Computed values

Within DFT-PBE, rhombohedral SrTi2ZrO6 (R32) (remark: another spin order may be lower) is found to have a total magnetic moment of 1.82 μB per formula unit.

Within r2SCAN+U, V3F10 (Pmma) is found to have a total magnetic moment of 5.00 μB per formula unit.

Within DFT-r2SCAN, monoclinic RbNaZnTe2 (C2/m) is found to have a total magnetic moment of 0.00 μB per formula unit.

hexagonal HfPdGa (P63/mmc) was studied in DFT-r2SCAN, where its total magnetic moment equals 0.00 μB per formula unit.

hexagonal Y3Zr2Sn3 (P63/mcm) was studied in DFT-r2SCAN, where its total magnetic moment equals 0.00 μB per formula unit.

Within WC, triclinic V2MoWO8 (P1) (remark: another spin order may be lower) is found to have a total magnetic moment of 3.77 μB per formula unit.

Within DFT-r2SCAN, hexagonal TaCo3Ru4 (P-6m2) is found to have a total magnetic moment of 0.00 μB per formula unit.

litharge (lead(II) oxide) was studied in optB86b-vdW, where its total magnetic moment equals 0.00 μB per formula unit.

Within DFT-r2SCAN, tetragonal Rh2MnSi (P4/mmm) is found to have a total magnetic moment of 4.93 μB per formula unit.

ThCdTl2 (P4/mmm) was studied in DFT-r2SCAN, where its total magnetic moment equals 0.00 μB per formula unit.

Within DFT-r2SCAN, tetragonal Sr2CoAg (P4/mmm) (remark: another spin order may be lower) is found to have a total magnetic moment of 0.74 μB per formula unit.

Within r2SCAN+U, ZnMnSnO4 (P4122) is found to have a total magnetic moment of 0.00 μB per formula unit.

rhombohedral WBO3 (R-3c) was studied in r2SCAN+U, where its total magnetic moment equals 0.00 μB per formula unit.

hexagonal YMgAu (P-62m) was studied in DFT-PBE, where its total magnetic moment equals 0.00 μB per formula unit.

Within r2SCAN+U+rVV10, monoclinic V5O4H(OH) (Cm) is found to have a total magnetic moment of 0.00 μB per formula unit.

Within DFT-r2SCAN, HfMn2Ge2 (I4/mmm) is found to have a total magnetic moment of 4.91 μB per formula unit.

Bi2CuS3Cl (Cm) was studied in vdW-DF3-opt2, where its total magnetic moment equals 0.00 μB per formula unit.

orthorhombic Ni3As2O8 was studied in DFT-r2SCAN, where its total magnetic moment equals 0.00 μB per formula unit.

orthorhombic FeZnGeO4 (Pnma) was studied in PBE+U, where its total magnetic moment equals 0.00 μB per formula unit.

Within DFT-r2SCAN, CaLa2SnO6 (R-3) is found to have a total magnetic moment of 0.00 μB per formula unit.

Within DFT-PBE, CeRh2Ag (P4/mmm) is found to have a total magnetic moment of 0.00 μB per formula unit.

tetragonal TiCu3Al2 (P4/mmm) was studied in WC (remark: another spin order may be lower), where its total magnetic moment equals 0.75 μB per formula unit.

Within DFT (LDA), monoclinic IrCo3Si4 (Pm) is found to have a total magnetic moment of 0.25 μB per formula unit.

Within DFT-r2SCAN, tetragonal Ag4SbSe5 (I4/m) is found to have a total magnetic moment of 0.00 μB per formula unit.